Computed values

Q: What does DFT (r2SCAN) give for V$_5$Cr$_4$Rh (P4/mmm)?
A: The hull distance is 63 meV atom⁻¹, the cohesive energy (E$_{coh}$) is 4.37 eV/atom, the electronic DOS g(E$_F$) is 0.74 per eV per atom, the bare electronic specific heat coefficient γ is 17.4 mJ/(mol K²) and the theoretical density is 7.31 g/cm3.

Task: estimate the DFT (r2SCAN) result for Sr$_2$RhCu$_3$Sn$_4$ (P$\bar{4}$m2).
Answer: hull distance 47 meV atom⁻¹, cohesive energy (E$_{coh}$) 3.79 eV/atom, electronic DOS g(E$_F$) 0.45 per eV per atom, bare electronic specific heat coefficient γ 10.7 mJ/(mol K²), theoretical density 7.06 g/cm3 and E$_{form}$ (SOC) -0.415 eV/atom